Calculated properties

compound, space group, experiment, theory, result
Au3Sb2F18, P21/c, -, r²SCAN+rVV10, largest magnetic moment from the spin density integrated over an atomic sphere 0.56 μ_B; average spin splitting in the highest 1 eV of occupied states 0.003 eV; average spin splitting within 1 eV above the conduction band minimum 0.006 eV; E(best non-AM order) − E(best AM order) 0.0 meV per magnetic atom
monoclinic MnGaIrO6, No. 15, -, r²SCAN+U, largest magnetic moment from the spin density integrated over an atomic sphere 3.33 μ_B; E(best non-AM order) − E(best AM order) -57 meV per magnetic atom
monoclinic Na2Cr(CO3)(PO4), No. 11, -, r²SCAN+U, largest magnetic moment from the spin density integrated over an atomic sphere 2.47 μ_B
orthorhombic CrAl6, No. 63, -, DFT (r2SCAN), largest magnetic moment from the spin density integrated over an atomic sphere 1.67 μ_B
tetragonal Sc3CuIn2, No. 123, -, DFT (r2SCAN), largest magnetic moment from the spin density integrated over an atomic sphere 0.38 μ_B
CrF5, P212121, -, r²SCAN+U+rVV10, largest magnetic moment from the spin density integrated over an atomic sphere 0.84 μ_B; average spin splitting in the highest 1 eV of occupied states 0.000 eV; average spin splitting within 1 eV above the conduction band minimum 0.00 eV; E(best non-AM order) − E(best AM order) 0.7 meV per magnetic atom
monoclinic La2CoCuGa, No. 11, -, DFT (r2SCAN), largest magnetic moment from the spin density integrated over an atomic sphere 1.53 μ_B
orthorhombic Sc2Mg5Zr, No. 38, -, DFT (r2SCAN), largest magnetic moment from the spin density integrated over an atomic sphere 0.38 μ_B
hexagonal CePdTl, No. 189, -, DFT (r2SCAN), largest magnetic moment from the spin density integrated over an atomic sphere 0.98 μ_B
La2Cu2O5, C2/m, -, r²SCAN+U, largest magnetic moment from the spin density integrated over an atomic sphere 0.56 μ_B
cubic MoF3, No. 221, "MoF3 (distorted ReO3 type, R-3c): ordered moment 3 μB (for Mo)", r²SCAN+U, largest magnetic moment from the spin density integrated over an atomic sphere 1.74 μ_B
MnSnSe3, P21/m, -, r²SCAN+rVV10, largest magnetic moment from the spin density integrated over an atomic sphere 4.07 μ_B
tetragonal Y2IrO6, No. 136, -, DFT (r2SCAN), largest magnetic moment from the spin density integrated over an atomic sphere 1.15 μ_B; E(best non-AM order) − E(best AM order) -40 meV per magnetic atom
orthorhombic TiCr2B4, No. 71, -, DFT (r2SCAN), largest magnetic moment from the spin density integrated over an atomic sphere 1.33 μ_B
monoclinic Y2Sc5, No. 12, -, DFT (r2SCAN), largest magnetic moment from the spin density integrated over an atomic sphere 0.69 μ_B
Sc2FeRu4RhB2, P4/mbm, -, DFT (r2SCAN), largest magnetic moment from the spin density integrated over an atomic sphere 3.05 μ_B; average spin splitting in the highest 1 eV of occupied states 0.016 eV; average spin splitting within 1 eV above the conduction band minimum 0.023 eV; maximum spin polarisation of the current 0.0 %; E(best non-AM order) − E(best AM order) -0.1 meV per magnetic atom